First-principles data

- Ti2VPt in Fm-3m: r2SCAN volume of the unit cell (16 atoms) 243.1 Å³
- PdNiSi2 in Pmm2: PET-OMat-S (machine-learned potential) unit cell volume 52.10 Å³, number of atoms in the cell 4
- Sb3AsTe6 in P21/m: r²SCAN+D4 unit cell volume (20 atoms) 679.0 Å³, volume per atom 33.95 Å³
- TlBiTe2 in R3m: LDA cell volume (hexagonal axes, 12 atoms) 394.2 Å³
- SnGe2 in Imma: MACE-MPA-0 (machine-learned potential) unit cell volume (Z = 4) 324.6 Å³
- Sc5C3N in P63mc: MACE-MPA-0 (machine-learned potential) unit cell volume (18 atoms) 272.9 Å³
- SrLaGe3 in Cmcm: r2SCAN cell volume 519.2 Å³, number of atoms in the cell 20
- Ga2Al10AsP7Sb4 in Cm: PET-MAD-S 1.6 (machine-learned potential) unit cell volume 1127 Å³, number of formula units Z 2
- HfZr3O8 in P1: r2SCAN unit cell volume 140.8 Å³, number of atoms in the cell 12
- Ni4In7Sb in R3m: PBE cell volume V (hexagonal axes, 36 atoms) 730.5 Å³
- lapieite (CuNiSbS3): r2SCAN cell volume V (24 atoms) 449.9 Å³
- ZrTaW2Ge2 in P4mm: r2SCAN volume of the conventional unit cell 101.9 Å³, number of atoms in the cell 6, volume per atom 16.98 Å³